* GdH2NO5 (P21, monoclinic), (100) face, terminated by 2 O, with H beneath: r2SCAN+rVV10 scalar surface stress ½ Tr f (positive if tensile) 1.0 N/m
* intermetallic ScTiFe4 (F-43m, cubic), (110) face, terminated by half a layer of Fe, with ScTiFe2 beneath: r²SCAN scalar surface stress ½ Tr f (positive if tensile) 1.2 N/m
* Cs2SnI6 (dicesium tin hexaiodide) (Fm-3m, cubic), (111) face, CsI3-terminated, with Sn beneath: r2SCAN+rVV10 scalar surface stress ½ Tr f (positive if tensile) 0.0 N/m
* strontium zinc nitride (SrZn2N2) (P-3m1, trigonal), (0001) face, Zn-terminated, with N beneath: r²SCAN scalar surface stress ½ Tr f (positive if tensile) 3.3 N/m
* zirconium niobium oxide (ZrNbO4) (C2/m, monoclinic), (001) face, O-terminated, with NbO2 beneath: r²SCAN scalar surface stress ½ Tr f (positive if tensile) 2.8 N/m
* titanium iron silicide (TiFeSi) (Amm2, orthorhombic), (010) face, Ti-terminated, with Si beneath: r²SCAN scalar surface stress ½ Tr f (positive if tensile) 2.2 N/m
* La3MgBi5 (P63/mcm), (10-10) surface, ending in La over Bi: r2SCAN+rVV10 scalar surface stress ½ Tr f (positive if tensile) 1.1 N/m
* BiSb2Te4 (R-3m), (10-11) surface, ending in Sb over Te: r2SCAN+rVV10 scalar surface stress ½ Tr f (positive if tensile) 0.6 N/m
* Cd4S2SeTe (I-42m, tetragonal), (102) face, Cd-terminated, with Cd2TeSeS2 beneath: r2SCAN+rVV10 scalar surface stress ½ Tr f (positive if tensile) 0.3 N/m
* Cu (copper), (111) face, Cu-terminated, with Cu beneath: r²SCAN scalar surface stress ½ Tr f (positive if tensile) 2.0 N/m
* HfZr3O (Pm-3m), (111) surface, ending in half a plane of O over HfZr3: r²SCAN scalar surface stress ½ Tr f (positive if tensile) 0.9 N/m
* yttrium ruthenium silicide (YRu3Si2) (P6/mmm, hexagonal), (11-21) face, terminated by half a layer of Ru, with YRu2Si2 beneath: r²SCAN scalar surface stress ½ Tr f (positive if tensile) 2.5 N/m